We ran DFT-r2SCAN on tetragonal AgAuPtZn [P4mm] and found that its electrons per atom (filled shells, Zn 3d) is 10 and its band centre from the Fermi level (filled shells, Zn 3d) is -7.57 eV. When MoFeNiIr [I-4m2] is calculated with DFT-r2SCAN, the site moments (Mo) is -0.28 μB, the site moments (Fe) is 2.86 μB, the site moments (Ni) is 0.19 μB and the site moments (Ir) is 0.11 μB. We ran DFT-r2SCAN on tetragonal CuGaTi6 [P4/mmm] and found that its states at the Fermi level is 0.89 per eV per atom. We ran DFT-r2SCAN on Ti5TaSn2 [I4/mmm] and found that its electrons per atom (filled shells, Sn 5p) is 3.1 and its band centre from the Fermi level (filled shells, Sn 5p) is -3.10 eV. When trigonal Al2MgO4 [P3m1] (T/K = 600) is calculated with DFT-r2SCAN, the lattice thermal conductivity within one 100 nm grain (a) is 8.4 W/(m K), the lattice thermal conductivity within one 100 nm grain (b) is 8.4 W/(m K) and the lattice thermal conductivity within one 100 nm grain (c) is 7.7 W/(m K). We ran DFT-PBEsol on CuAuTe2 [P3m1] and found that its elastic constant C13 is 59.23 GPa, its elastic constant C33 is 117.0 GPa, its elastic constant C44 is 12.27 GPa, its Drude plasma energy (mean over directions) is 4.760 eV, its Drude plasma energy (in the basal plane) is 4.991 eV and its Drude plasma energy (along c) is 4.262 eV. When the (100) surface of MnGaSe3 [Pnma] (ending in Se over Se and Mn) is calculated with DFT-r2SCAN, the moment within spheres of topmost atoms (Mn) is 4.03 μB. We ran DFT-HSE06 on a vacancy on the aluminum sublattice (V(Al)) in monoclinic Al2As4Ca3 [C2/c] and found that its transition level above valence band (-1/-3) is 0.76 eV and its transition level below conduction band (-1/-3) is 0.97 eV.